First-principles data

hexagonal Cu<sub>7</sub>Ag (P-6m2) by PET-OMat-S (machine-learned potential) => conventional cell volume (Z = 1) 110.7 Å³, volume per atom 13.83 Å³
Sr4NiPd3In4 (Pm) by r2SCAN meta-GGA => conventional cell volume 294.6 Å³, number of atoms in the cell 12, volume per atom 24.55 Å³
triclinic V<sub>9</sub>Mn<sub>2</sub>K<sub>2</sub>O<sub>17</sub> (P1) by r2SCAN+U => conventional cell volume (Z = 1) 370.2 Å³
tetragonal PdRu<sub>3</sub>Ti<sub>8</sub> (P4/mmm) by DFT (PBEsol) => conventional cell volume (12 atoms) 179.4 Å³
BeGeO6Te (#102) by r2SCAN+rVV10 => conventional cell volume 167.2 Å³, number of atoms in the cell 18
Na4Mn5O12 (C2/c) by r2SCAN meta-GGA => conventional cell volume (Z = 4) 923.2 Å³
RbTl2NbSe4 (I-42m) by r2SCAN meta-GGA => conventional cell volume (Z = 2) 526.6 Å³
cubic Sn<sub>8</sub>CdSr<sub>7</sub>F<sub>48</sub> (Fm-3m) by r2SCAN0 => conventional cell volume 5204 Å³, number of formula units Z 4, volume per atom 20.33 Å³